Simulation summary

MS0 run on NaLiSn2F6 (R3) finished: formation energy = -2.46 eV per atom
hybrid DFT (HSE06) run on Cu6MgOF11 (P1) finished: computed gap of one spin = 5.08 eV
optB88-vdW run on HFeO2 (P1), neutral V_O defect (site 4 of 4), supercell size: 32 atoms finished: net spin moment of the cell = 0.000 μB, largest spin moment on one atom = 3.644 μB
DFT (r2SCAN) run on CaLaNi8C2 (P6/mmm) finished: absorption of a small sphere in water (400 to 700 nm) = 16 μm²/μm³, absorption of a small sphere in water (700 to 1350 nm) = 4.9 μm²/μm³